Calculated properties

r2SCAN+D3(BJ) run on rhombohedral CaGa2Bi2O7 [R32, No. 155] (remark: doubtful) finished: hole effective mass m_h* harmonically averaged over directions = 2.897 m_e
r²SCAN run on orthorhombic Pt3In2Ge [Cmcm, No. 63] finished: L* value = 79, CIELAB a* = 1, CIE b* = 4, C* value in CIELAB color space = 4
r2SCAN+rVV10 run on Fr3PaS4 [Cmmm] finished: E above hull = 0.0 meV/atom, density ρ = 5.84 g/cc, spin-orbit-corrected formation energy per atom = -1.605 eV atom⁻¹
r2SCAN+rVV10 run on HgTe [F-43m], dilute Zn solute (remark: it replaces Hg; with a chemical potential of -0.32 eV for the replaced atom) finished: heat of solution with respect to the pure elemental solute = -0.97 eV
optB88-vdW run on L10 NbIr, Ta_Nb, 1-in-16 replacement (remark: doubtful: it includes the strain energy of another functional's geometry) finished: energy of substitution = -0.23 eV
r2SCAN+U+rVV10 run on monoclinic Mn5VO12 [C2/m, No. 12] finished: spin splitting between the valence band edges = 1.12 eV, conduction band edge splitting ΔE_c between spin channels = 0.63 eV
LDA run on monoclinic CuInGa3 [P21/m, No. 11], (010) surface plane, 5.8 Å thick film finished: workfunction = 4.58 eV
HSE run on orthorhombic ordered Mo0.25W0.75 [Immm, No. 71], +2% biaxial strain parallel to (010), zero out-of-plane strain finished: N(E) within ~0.2 eV of E_F = 0.344 states/eV per atom, mean Fermi velocity ⟨v_F⟩ = 8.266 10⁵ m/s, strain-induced change in total energy = 27.84 meV/atom, mean biaxial stress (tension positive) = 13.60 GPa